First-principles data

[PET-MAD-S 1.6 (machine-learned potential)] monoclinic CS2SeY4 (P2/m, No. 10): unit cell volume = 167.5 Å³, number of atoms in the cell = 8